Crystal, Symmetry, Case, Method, Remark, net magnetic moment μ [μB/atom]
AmLiCsO3, "Cmcm, No. 63", -, r²SCAN, -, 0.83
sursassite Mn2Al3Si3O14H3, -, -, revPBE, in its own antiferromagnetic order, 0.00
Sc3Ge2Se3, "I4/mmm, No. 139", -, GGA-PBEsol, -, 0.00
IrLaAs, "I41md, No. 109", -, r²SCAN, -, 0.00
Mn2TiS6, "C2/m, No. 12", at 2 GPa, LDA, -, 0.57
Y5ZnBi2, Pnma, -, r2SCAN+rVV10, -, 0.12
Ir9FeTi2, "P4/mmm, No. 123", -, r²SCAN, -, 0.26
CdV2Br6, "C2/m, No. 12", "two-dimensional structure, 2 layers", r2SCAN+D3(BJ), not the ground state, 0.67
CrScBr6, "P-31c, No. 163", -, r2SCAN+U+rVV10, -, 0.00
PuLiO3, "Pnma, No. 62", -, r²SCAN, -, 0.60
MoNa2O4, "Fd-3m, No. 227", -, HSE, -, 0.00
Ti3ScN5, "Pbam, No. 55", -, r²SCAN, -, 0.00
W2Cr3O10, "P42nm, No. 102", -, r2SCAN+U, -, 0.00
FeLa2B10, "Pbam, No. 55", -, r²SCAN, -, 0.00
Zr3C2Br2, "P-3m1, No. 164", -, r²SCAN, -, 0.00
Pd6Ca2Sb, "R-3m, No. 166", -, r²SCAN, -, 0.00
BaAgSe2O6, "C2/c, No. 15", -, r²SCAN, -, 0.00
IrMnSrAs2, "I-4m2, No. 119", -, r²SCAN, -, 0.00
InCo2Mn, "Fm-3m, No. 225", -, PBEsol+SOC, -, 1.13
PaCuBO5, "C2/c, No. 15", -, r²SCAN, -, 0.00
OsRbF6, "R-3, No. 148", -, r²SCAN, -, 0.00
Sn4Cu2EuSr, "Amm2, No. 38", -, r²SCAN, -, 0.00
Ge2SeS, P21/m, -, r2SCAN+rVV10, -, 0.00
CdCu2SiTeSe3, "Cm, No. 8", -, HSE, -, 0.00